Simulation summary

[DFT-r2SCAN] CaAgGe2 (Pnma): unit-cell volume = 341.5 Å³, number of formula units Z = 4
[PBE+D3] B20 CoSi: unit-cell volume (8 atoms) = 84.08 Å³, volume per atom = 10.51 Å³
[DFT-r2SCAN] B3 Mn1 Ta1 (#63): unit-cell volume (20 atoms) = 178.0 Å³
[DFT (LDA)] As1 Hf1 (#160): unit-cell volume (hexagonal axes, 12 atoms) = 226.9 Å³, volume per atom = 18.90 Å³